CdZn2S2Se (C222), +1.5% biaxial strain in the (001) plane, other dimensions held by HISS -> lowest optical phonon at the zone centre (negative if imaginary) 39.37 cm⁻¹
C5H16CrN2O4 (P-1) by r2SCAN+rVV10 -> electrons per atom (filled shells, C 2p) 3.1, band centre from the valence band top (filled shells, C 2p) -4.10 eV, electrons per atom (filled shells, O 2p) 4.7, band centre from the valence band top (filled shells, O 2p) -1.57 eV
YAl (Cmcm) by r2SCAN -> reflectance (450 nm) 50 %, reflectance (550 nm) 54 %, reflectance (633 nm) 57 %, reflectance (650 nm) 58 %
K2In2S3Te (C2) by PBEsol (remark: without LO-TO splitting) -> highest zone-center phonon 333 cm-1
CuGa2PSeS (C2221) by HSE06 -> bulk modulus 77 GPa
Sr2MgCdSn4O12 (R3) by HSE06 -> calculated band gap 3.75 eV
calcium ferrite (Cmcm) by r2SCAN+U+rVV10 -> largest atomic moment 3.88 μB, magnetisation 0.00 T, lead of parallel spins over the best other order -113 meV per magnetic atom [measured: CaFe2O4 (Pnma): ordered moment 4 μB (for Fe, 4.2 K)]
Pd6AuSn (C2/m) by r2SCAN -> interband ε2 (0.5 eV) 53, interband ε2 (0.75 eV) 41, interband ε2 (1 eV) 33, interband ε2 (1.25 eV) 29, interband ε2 (1.5 eV) 26, interband ε2 (2 eV) 19
BaMg2Si2 (I4/mmm), conduction electrons by r2SCAN with spin–orbit coupling (remark: The undoped crystal's own electrons and holes change the coefficient by 10 μV/K or more up to 10²¹ per cm³ at 300 K, up to 10²¹ at 600 K and up to 10²¹ at 900 K, and the second set's often at heavier doping and lower temperature too. Those values, of which some even have their sign reversed, hang on the overlap, and on giving electrons and holes the same relaxation time. r2SCAN can close a real gap. HSE06 gives these bands no gap) -> highest power factor over relaxation time (300 K) 4.4 ×10¹⁰ W/(m K² s), highest power factor over relaxation time (600 K) 20 ×10¹⁰ W/(m K² s), highest power factor over relaxation time (900 K) 36 ×10¹⁰ W/(m K² s)
Cr3SeI6Br (P3m1) by r2SCAN+U+rVV10 shifted to the HSE06 gap -> calculated onset above band gap 0.32 eV, onset of direct absorption at 10 per μm 2.00 eV, direct absorption at 589 nm 22 per μm, efficiency of an ideal solar cell 0.5 μm thick by direct absorption 22.6 %
K2BaSnTe4 (I-42m) by r2SCAN+rVV10 -> electrons per atom (filled shells, K 3p) 6.0, band centre from the valence band top (filled shells, K 3p) -13.67 eV, electrons per atom (filled shells, Ba 5p) 6.0, band centre from the valence band top (filled shells, Ba 5p) -13.16 eV, electrons per atom (filled shells, Sn 5s) 1.4, band centre from the valence band top (filled shells, Sn 5s) -7.47 eV
Cu16Zn8Ge8OS31 (Cm) by r2SCANh -> magnetic moment 0.00 μB/atom
Cs2SnBr5F (I4mm) by r2SCAN with spin–orbit coupling -> r2SCAN gap with the coupling 2.09 eV
Ca3SbBO3 (P63/mmc), N substituting for O (N_O) by DD-RSH-CAM (remark: further charges may be stable) -> transition level above valence band (0/-1) 0.70 eV, transition level below conduction band (0/-1) 2.75 eV
Zr2Nb4Mn7 (R-3m) by PBEsol -> formation energy -0.11 eV/atom
Cr2CoRh (I4/mmm) by r2SCAN -> mean Bader charge (Cr) 0.62 e, mean Bader charge (Co) -0.21 e, mean Bader charge (Rh) -1.04 e
Fm-3m LaTe(100) on a Fm-3m NaF(100) substrate by r2SCAN+rVV10 -> shortest distance across 2.67 Å, interface dipole 1.98 eV
La6FeIn2 (P-62m) by r2SCAN -> states at the Fermi level 0.62 per eV per atom
Mo2C8O2NCl4 (Amm2) by r2SCAN+rVV10 -> volume 14.1 Å³/atom
ordered In0.5Ga0.5N (Pmc21), N on the In site (N_In) by r2SCAN with HSE06 band edges -> zero phonon line (electron capture at charge +1) 1.00 eV, relaxation energy (electron capture at charge +1) 1.55 eV, mean phonon energy (electron capture at charge +1) 22 meV, lower bound on the Huang Rhys factor (electron capture at charge +1) 70.9, classical barrier to nonradiative capture (electron capture at charge +1) 0.05 eV
BaSr3Be4F16 (P-4) by r2SCAN -> density 4.04 g/cm³, energy above competing phases 27 meV/atom, cohesive energy 5.43 eV/atom
VGaO3 (R-3), on the lattice of VAlO3 by CHGNet 0.3.0 (machine-learned potential) (remark: without LO-TO splitting) -> highest zone-center phonon 667 cm-1
GaAl7As4Sb4 (R3m), neutral As vacancy (V_As) (site 1 of 4), 48-atom cell by PBEsol (remark: doubtful: the moment doesn't fit the electron count, so bands are partly filled on this k-mesh) -> net spin moment of the cell 1.126 μB, largest spin moment on one atom 0.107 μB
Sr2Pt2Si (C2/c) by r2SCAN -> permittivity at 633 nm (ε1) 1.8, permittivity at 633 nm (ε2) 15